Simulation summary

PbCd₂S₂Te (space group P3m1) | PBEsol | electron band mass 0.25 m_e
Ag₆SF₂ (space group P3̄1c), no spin | r2SCAN | theoretical density 7.87 g/cm³
Li4PbO4 (space group Cmcm) | r2SCAN shifted to the HSE06 gap | direct-transition absorption onset at α = 1 × 10⁴ cm⁻¹ 3.03 eV | calculated excess of the optical onset over the energy gap 0.03 eV | direct-transition absorption onset at α = 10 × 10⁴ cm⁻¹ 3.41 eV | α_direct at λ = 589 nm 0.00 per μm | ideal solar cell efficiency for a 0.5 μm thick absorber with direct absorption only 4.2 %
TlBr₂I (space group C2/m) | r2SCAN | electron band mass 0.48 m_e
LaIr2Zn2B (space group P4/mmm) | r2SCAN | imaginary part of the dielectric constant due to interband transitions at 3 eV 13 | imaginary part of the dielectric constant due to interband transitions at 5 eV 8.1
V3C2 (space group R-3c) | r2SCAN | electron–phonon coupling constant λ 0.72 | proportion of the total e-ph coupling strength λ carried by the three lowest-lying branches 29 % | superconducting transition temperature 9.1 K | Tc (anisotropic) 10 K | Tc (McMillan) 10 K | Tc^AD 10 K
Sn₂Pt₃Sr (space group P6/mmm) | r2SCAN | Bader volume averaged over Sr sites 19.1 Å³ | Bader volume averaged over Pt sites 24.2 Å³ | Bader volume averaged over Sn sites 18.0 Å³
NpBa₄S₆ (space group R3̄c) | HSE06 | calculated energy gap 2.6 eV